Simulation summary

According to DFT (LDA), PtNi5Sn2 (I4/mmm, No. 139) (remark: doubtful: the average over energy may be far from the value at the Fermi level itself, and can even change the other way) has a DOS near E_F (about ±0.2 eV) of 0.529 states/eV per atom.
According to PET-OMat-S (machine-learned potential), Ca2LaPt2PdGe3 (Amm2, No. 38) (remark: without LO-TO splitting) has a highest optical phonon frequency at Γ of 231 1/cm.
According to DFT-HSE06, Pr2Sn2O7 (Fd-3m) (remark: 4f levels left out) has a theoretical smallest direct gap of 4.38 eV and a bandgap calculated with spin–orbit coupling (SOC) of 4.37 eV.
According to DFT-r2SCAN, Sc6CSb2 (Fm-3m, No. 225) has a site-projected magnetic moment of Sc of 0.30 Bohr magnetons, a site-projected magnetic moment of C of -0.10 Bohr magnetons and a site-projected magnetic moment of Sb of -0.05 Bohr magnetons.
At the M05 level, InSeS (P2_1/c, No. 14) shows a theoretical largest energy gap near the Fermi level of 3.021 eV and a theoretical energy of the lowest unoccupied state relative to the highest occupied state of 3.021 eV.
According to r²SCAN+SOC, electrons in Ca2AlTaO6 (P21/c) has a maximum power factor divided by relaxation time at 300 K of 9.5 ×10¹⁰ W/(m K² s), a maximum power factor divided by relaxation time at 600 K of 23 ×10¹⁰ W/(m K² s) and a maximum power factor divided by relaxation time at 900 K of 29 ×10¹⁰ W/(m K² s).
According to r²SCAN+D3(BJ), ZrTiSe2S2 (Pm, No. 6) (1:1 superlattice) has an enthalpy of formation of -1.6 eV/atom.
At the r²SCAN+U level, Mg2FeV3O11 (P-1, No. 2) shows a second-order elastic constant C44 of 39.8 GPa, a second-order elastic constant C55 of 34.2 GPa, a second-order elastic constant C66 of 44.5 GPa, a second-order elastic constant C14 of -6.7 GPa, a second-order elastic constant C15 of 7.0 GPa and a second-order elastic constant C16 of -6.4 GPa.
According to r²SCAN+rVV10, amorphous Si55N22O6H17 (at.%, density 2.617 g/cm³) (remark: a learned potential made the glass) has a P of 5.7 GPa.
At the DFT-r2SCAN level, Sc4Sb3Se (Cmmm) shows an electron-phonon coupling strength of 0.19, a relative contribution of the three lowest phonon branches to λ of 9 %, a T_c of 0.00 K, a T_c (anisotropic) of 0.00 K, a Sommerfeld constant γ including the electron-phonon factor (1 + λ) of 6.5 mJ/(K² mol of formula units) and a D(E_F) including both spins of 0.29 per eV per atom.
According to sX-LDA, RhBiSe (P2_13, No. 198) (+2% isotropic strain within the (111) plane) has a theoretical minimum direct energy gap of 0.824 eV.
At the DFT-PBEsol level, PbLaO2F (P21/m) shows a volume per atom of 19 Å3/atom.
At the r²SCAN shifted to the HSE06 gap level, MgHgPtO4 (Imma, No. 74) shows a theoretical E_onset − E_g of 0.64 eV, a direct absorption onset at α = 10 μm⁻¹ of 3.38 eV, a direct-transition absorption coefficient α(589 nm) of 0.00 per μm and an ideal PCE at 0.5 μm absorber thickness (direct transitions only) of 4.1 %.
At the DFT-r2SCAN level, LiMgPS4 (I-4, No. 82) shows a magnitude of the Mg quadrupole coupling constant of 5.03 MHz, a highest ν_NQR(Mg) of 1.51 MHz, a V_zz(P) of 0.171 ×10²¹ V/m², an EFG asymmetry (P) of 0.00, a V_zz(S) of 19.4 ×10²¹ V/m² and an EFG asymmetry (S) of 0.18.
According to HSE06+SOC, Ag2MgSnS4 (P-42m, No. 111) has a σ_aa/τ at zero doping and T = 900 K of 0.00045 ×10¹⁸ per Ω m s and an intrinsic c-axis conductivity normalised by the relaxation time τ at 900 K of 0.00038 ×10¹⁸ per Ω m s.
At the r²SCAN+rVV10 shifted to the HSE06 gap level, K2CaSnBr6 (R3) shows a direct absorption onset at α = 1 μm⁻¹ of 4.14 eV, a theoretical E_onset − E_g of 0.03 eV, a direct absorption onset at α = 10 μm⁻¹ of 4.24 eV, a direct-transition absorption coefficient α(589 nm) of 0.00 per μm and an ideal PCE at 0.5 μm absorber thickness (direct transitions only) of 0.0 %.